## SrLaInS4 [Pnma, no. 62]
r2SCAN+rVV10 results
conventional cell volume (Z = 4): 675.4 Å³
volume per atom: 24.12 Å³

## NaB2AsO6 [R-3, no. 148]
r²SCAN results
conventional cell volume (hexagonal axes, Z = 3): 291.6 Å³

## TcFe5Al4 [P4/mmm]
r²SCAN results
conventional cell volume (10 atoms): 127.3 Å³

## lead zinc tungstate (Pb2ZnWO6) [R3, no. 146]
r²SCAN results
conventional cell volume (hexagonal axes): 390.6 Å³
number of formula units Z: 3
volume per atom: 13.02 Å³

## Pt2Ag2AlAs [P4mm]
GGA-PBEsol results
conventional cell volume: 101.1 Å³
number of atoms in the cell: 6

## rock-salt zirconium mononitride
WC results
conventional cell volume (8 atoms): 94.88 Å³

## Cd2Sn2SbAs3 [C2, no. 5]
r2SCAN+rVV10 results
conventional cell volume: 471.7 Å³
number of formula units Z: 2

## RuNbO4 [I4_1md, no. 109]
GGA-PBEsol results
conventional cell volume: 263.5 Å³
number of atoms in the cell: 24
volume per atom: 10.98 Å³

## fct CoPt
MACE-MPA-0 (machine-learned potential) results
conventional cell volume (Z = 1): 27.05 Å³

## CaV4O9 [P4/n, no. 85]
r2SCAN+U+rVV10 results
conventional cell volume (28 atoms): 335.7 Å³

## SrBaSi [P4_2/mmc, no. 131]
SevenNet-0 (machine-learned potential) results
conventional cell volume: 240.0 Å³
number of formula units Z: 2

## SrAu3Al4 [P4/mmm, no. 123]
r²SCAN results
conventional cell volume (8 atoms): 161.1 Å³

## GaAlB3N5 [R3m]
r²SCAN results
conventional cell volume (hexagonal axes, Z = 3): 235.5 Å³

## Ti3Pt [Pm-3m]
LDA results
conventional cell volume (4 atoms): 61.12 Å³

## TiMoS3Se [P3m1, no. 156]
LDA results
conventional cell volume (Z = 1): 108.1 Å³

## cristobalite-type boron phosphate
rVV10 results
conventional cell volume: 127.6 Å³
number of atoms in the cell: 12